DFT results

[HSE06] SnRh2Sc (P4/mmm, No. 123): volume of the conventional unit cell = 65.41 Å³, number of atoms in the cell = 4
[r²SCAN] OsCs3H7 (Fmm2, No. 42): conventional cell volume = 781.9 Å³, number of formula units Z = 4
[LDA] PoTeSe4 (P2/m, No. 10): unit-cell volume (12 atoms) = 322.4 Å³
[EAM (force field)] B2 AlTi: conventional cell volume = 35.90 Å³, number of atoms in the cell = 2
[PET-OMat-S (machine-learned potential)] CdMnTe2 (R3m, No. 160) (remark: not the ground state): conventional cell volume (hexagonal axes) = 409.3 Å³, number of atoms in the cell = 12, volume per atom = 34.11 Å³
[BEEF-vdW] TlMoO4 (Cmmm, No. 65): unit cell volume (12 atoms) = 163.1 Å³
[PBEsol] HgCaO2 (R-3m, No. 166): conventional cell volume (hexagonal axes, Z = 3) = 203.9 Å³
[r2SCAN+D3] Li2NH (Pmmn, No. 59): volume of the conventional unit cell = 62.64 Å³, number of formula units Z = 2
[GFN1-xTB (tight binding)] PtS2 (P-3m1, No. 164): conventional cell volume (3 atoms) = 48.10 Å³, volume per atom = 16.03 Å³
[SevenNet-l3i5 (machine-learned potential)] Pd2Ir2SbAs (P4mm, No. 99): volume of the conventional unit cell = 103.5 Å³, number of formula units Z = 1
[LDA] Al3InN3As (P3m1, No. 156): unit cell volume (Z = 1) = 111.3 Å³
[r²SCAN] LiCuAl2S4 (I-4): unit cell volume = 302.4 Å³, number of atoms in the cell = 16
[LDA] ZrSiC2 (P63mc): unit cell volume (8 atoms) = 103.6 Å³
[r²SCAN] YInSe2 (R-3m): unit cell volume (hexagonal axes, Z = 3) = 343.2 Å³
[PBE] TaRuCa2O6 (I4/m, No. 87): volume of the conventional unit cell = 242.9 Å³, number of atoms in the cell = 20, volume per atom = 12.14 Å³
[PBEsol] YCoSi (P4/nmm): volume of the unit cell (6 atoms) = 101.1 Å³
[SevenNet-0 (machine-learned potential)] CoNiSi (P3m1): conventional cell volume (6 atoms) = 64.64 Å³
[PBEsol] Al4SbAs3 (I-42m): unit cell volume = 390.5 Å³, number of atoms in the cell = 16
[Stillinger-Weber (force field)] HgZnS2 (Pmn21, No. 31): volume of the conventional unit cell = 197.0 Å³, number of formula units Z = 2, volume per atom = 24.62 Å³
[r²SCAN] Y3ON (C2/m, No. 12): volume of the unit cell (20 atoms) = 358.2 Å³
[r²SCAN] AlGa3Sb3N (Pmm2, No. 25): unit cell volume (8 atoms) = 184.2 Å³
[PET-OMAD-S (machine-learned potential)] rock-salt InSb (Fm-3m): volume of the unit cell = 219.5 Å³, number of formula units Z = 4
[BLYP] Zn5MgO6 (Cm, No. 8): cell volume (Z = 2) = 306.8 Å³
[AM05] Ga2PSb (P3m1): cell volume V = 98.83 Å³, number of formula units Z = 1
[SevenNet-0 (machine-learned potential)] Li3Sb (Fm-3m): unit cell volume = 280.3 Å³, number of atoms in the cell = 16
[rev-vdW-DF2] Zr3S2Se4 (P-3m1): unit cell volume (9 atoms) = 217.9 Å³
[BEEF-vdW] SrAu2O2 (I41/amd): unit cell volume = 373.3 Å³, number of formula units Z = 4, volume per atom = 18.66 Å³
[r2SCAN+rVV10] TaZrS (P4/nmm, No. 129): unit cell volume = 109.0 Å³, number of atoms in the cell = 6
[PBE+D3(BJ)] LiHS (Pmc21): volume of the conventional unit cell (12 atoms) = 178.3 Å³
[r2SCAN+rVV10] ZrTl4S4 (P-1, No. 2): cell volume V = 1185 Å³, number of formula units Z = 5
[PBEsol] Zn2NbGe (P4/mmm, No. 123): conventional cell volume (Z = 1) = 60.00 Å³
[r²SCAN] Ir2Co3PtAl2 (Pmmm) (remark: doubtful): unit cell volume (8 atoms) = 105.3 Å³